[diffusion Monte Carlo on cohesion (with LDA's fixed nodes, against r2SCAN)] CaBPO5 in P3121: correction by diffusion Monte Carlo to the cohesive energy = -0.05 eV per atom
[diffusion Monte Carlo on cohesion (with LDA's fixed nodes, against r2SCAN)] Ca2BN2H in No. 62: correction by diffusion Monte Carlo to the cohesive energy = -0.11 eV per atom
[diffusion Monte Carlo on cohesion (with LDA's fixed nodes, against r2SCAN)] magnesium arsenide MgAs2 in No. 33: correction by diffusion Monte Carlo to the cohesive energy = -0.03 eV per atom
[diffusion Monte Carlo on cohesion (with LDA's fixed nodes, against r2SCAN)] BN in P63/mmc: correction by diffusion Monte Carlo to the cohesive energy = -0.07 eV per atom
[diffusion Monte Carlo on cohesion (with LDA's fixed nodes, against r2SCAN+rVV10)] high-temperature hexagonal BaAl2O4: correction by diffusion Monte Carlo to the cohesive energy = -0.14 eV per atom
[diffusion Monte Carlo on cohesion (with LDA's fixed nodes, against r2SCAN+rVV10)] sodium strontium arsenide NaSrAs in No. 189: correction by diffusion Monte Carlo to the cohesive energy = -0.18 eV per atom